First-principles data

- LiBeB4N5 in Cmcm: r2SCAN unit cell volume 408.8 Å³, number of atoms in the cell 44
- RbNiVO4 in R-3: r2SCAN+U unit cell volume (hexagonal axes) 656.9 Å³, number of formula units Z 6
- InAl₂As₃ in P3m1: rVV10 unit cell volume 139.8 Å³, number of formula units Z 1
- ZrTiTa2Si2 in P4mm: r2SCAN-L volume of the conventional unit cell 104.6 Å³, number of atoms in the cell 6, volume per atom 17.44 Å³
- VZnPt7 in Imm2: HSE06 volume of the conventional unit cell 264.7 Å³, number of atoms in the cell 18
- CdZnTe₂ in R3m: PBEsol cell volume V (hexagonal axes, 12 atoms) 372.1 Å³
- BaMg₄SnSb₂ in R3̄m: vdW-DF-cx cell volume V (hexagonal axes) 709.0 Å³, number of atoms in the cell 24, volume per atom 29.54 Å³
- LiNiTc2O8 in P-3m1: r2SCAN+U unit cell volume (12 atoms) 152.3 Å³, volume per atom 12.69 Å³
- TaNbRu₂Ir₄ in Pmm2: MACE-MPA-0 (machine-learned potential) volume of the unit cell 121.2 Å³, number of atoms in the cell 8
- CsHgSe in Cmcm: TPSS volume of the conventional unit cell 470.4 Å³, number of formula units Z 4
- InAlSeS in Cm: SevenNet-0 (machine-learned potential) unit cell volume 473.2 Å³, number of formula units Z 4, volume per atom 29.57 Å³
- RuSi2 in Fm-3m: PBEsol unit cell volume 178.1 Å³, number of formula units Z 4
- Cd3InGa2P3Se3 in Cm: PBEsol cell volume 589.8 Å³, number of formula units Z 2, volume per atom 24.58 Å³
- Li₃ScTiV₃Co₅Ge₅ in Cm: optB86b-vdW unit cell volume (36 atoms) 459.7 Å³
- Nb₃AlN₄ in Pm3̄m: PBE conventional cell volume 83.99 Å³, number of atoms in the cell 8
- CsGdZnTe₃ in Cmcm: r2SCAN+rVV10 unit cell volume (Z = 4) 864.0 Å³, volume per atom 36.00 Å³